Calculated properties

Cs2LiAsO4 (Cmc2_1) / r2SCAN meta-GGA / quadrupole coupling size (As) 11.6 MHz / highest NQR line (As) 5.96 MHz
ZrCuZn (P6_3/mmc) / r2SCAN meta-GGA / quadrupole coupling size (Cu) 23.9 MHz / highest NQR line (Cu) 12.0 MHz / field gradient Vzz (Zn) 6.34 ×10²¹ V/m² / field gradient's asymmetry (Zn) 0.00 / quadrupole coupling size (Zn) 18.7 MHz / highest NQR line (Zn) 5.61 MHz
Zr2Pd2AlBi (I-42d) / r2SCAN meta-GGA / quadrupole coupling size (Al) 0.922 MHz / highest NQR line (Al) 0.277 MHz / field gradient Vzz (Bi) 3.98 ×10²¹ V/m² / field gradient's asymmetry (Bi) 0.00 / quadrupole coupling size (Bi) 40.6 MHz / highest NQR line (Bi) 6.77 MHz
Mg2Rh3Ga (Cmmm) / r2SCAN meta-GGA / quadrupole coupling size (Ga) 9.89 MHz / highest NQR line (Ga) 5.31 MHz
Ca2RuGa (R3m) / r2SCAN+rVV10 / quadrupole coupling size (Ga) 48.8 MHz / highest NQR line (Ga) 24.4 MHz
CaCrCuAs2 (I-4m2) / r2SCAN meta-GGA / quadrupole coupling size (Cr) 7.88 MHz / highest NQR line (Cr) 3.94 MHz / field gradient Vzz (Cu) 2.24 ×10²¹ V/m² / field gradient's asymmetry (Cu) 0.00 / quadrupole coupling size (Cu) 11.9 MHz / highest NQR line (Cu) 5.96 MHz
C14H12BrClN2O4 (P2_1) / r2SCAN+rVV10 / quadrupole coupling size (Cl) 72.3 MHz / highest NQR line (Cl) 36.2 MHz
Sr2ZrSnO6 (P2_1/c) / r2SCAN meta-GGA / quadrupole coupling size (Zr) 3.73 MHz / highest NQR line (Zr) 1.08 MHz / field gradient Vzz (Sn) 0.77 ×10²¹ V/m² / field gradient's asymmetry (Sn) 0.39
Cs2CrCl5 (P4/mmm) / r2SCAN+U+rVV10 / quadrupole coupling size (Cr) 26.0 MHz / highest NQR line (Cr) 13.0 MHz
Y4AuGaO (Cmcm) / r2SCAN meta-GGA / quadrupole coupling size (O) 2.00 MHz / highest NQR line (O) 0.601 MHz
LiBiMgBr6 (P-31c) / r2SCAN+rVV10 / quadrupole coupling size (Bi) 22.7 MHz / highest NQR line (Bi) 3.79 MHz / field gradient Vzz (Mg) -0.044 ×10²¹ V/m² / field gradient's asymmetry (Mg) 0.00 / quadrupole coupling size (Mg) 0.212 MHz / highest NQR line (Mg) 0.064 MHz
CrBrCl2 (C2/m) / r2SCAN+U+rVV10 / quadrupole coupling size (Br) 221 MHz / highest NQR line (Br) 111 MHz / field gradient Vzz (Cl) -12.8 ×10²¹ V/m² / field gradient's asymmetry (Cl) 0.38 / quadrupole coupling size (Cl) 25.3 MHz / highest NQR line (Cl) 13.0 MHz